formula  space group  method  remark  result
Ti12CuZn3  P4/mmm, no. 123  r²SCAN  -  conventional cell volume (16 atoms) 255.8 Å³
TlBiSSe  P4/mmm, no. 123  SevenNet-l3i5 (machine-learned potential)  -  unit-cell volume 110.4 Å³; number of formula units Z 1
NbV3O8  Cm  MACE-MPA-0 (machine-learned potential)  -  unit cell volume 305.8 Å³; number of formula units Z 2
lanthanum orthoantimonate  P21/c, no. 14  r²SCAN+rVV10  -  volume of the conventional unit cell 332.2 Å³; number of formula units Z 4
Hf5Fe4Pd  P4/mmm, no. 123  r²SCAN  -  unit cell volume (10 atoms) 157.8 Å³
Li3NpSb2Se6  C2/m, no. 12  r²SCAN  -  unit-cell volume 572.2 Å³; number of atoms in the cell 24; volume per atom 23.84 Å³
LiNb2N3  Immm, no. 71  r²SCAN  -  cell volume V 120.5 Å³; number of atoms in the cell 12; volume per atom 10.04 Å³
NbTiO4  I-4m2, no. 119  r²SCAN  -  unit cell volume (12 atoms) 148.5 Å³
CuCoSe2  P-4m2, no. 115  r²SCAN+rVV10  not the ground state; doubtful  unit cell volume (Z = 1) 78.18 Å³; volume per atom 19.55 Å³
Ni2In3  P-3m1  vdW-DF2  -  volume of the conventional unit cell (5 atoms) 101.4 Å³
PtCo3Ni  Cm, no. 8  PET-OMat-S (machine-learned potential)  -  unit cell volume 121.0 Å³; number of atoms in the cell 10; volume per atom 12.10 Å³
Sc2VTe5  C2/m, no. 12  r²SCAN+rVV10  -  unit cell volume (Z = 4) 911.4 Å³; volume per atom 28.48 Å³
ScYAlN3  P-3m1, no. 164  r²SCAN  -  unit cell volume (Z = 2) 136.8 Å³
Rh3AuB  R-3m, no. 166  r²SCAN  -  conventional cell volume (hexagonal axes, Z = 6) 405.3 Å³
KBBF (KBe2BO3F2)  R32, no. 155  PET-MAD-S 1.6 (machine-learned potential)  -  cell volume V (hexagonal axes) 317.2 Å³; number of atoms in the cell 27; volume per atom 11.75 Å³
krypton  P63/mmc, no. 194  r²SCAN+D3(BJ)  doubtful: two programs disagree under rev-vdW-DF2  unit cell volume 89.45 Å³; number of atoms in the cell 2; volume per atom 44.72 Å³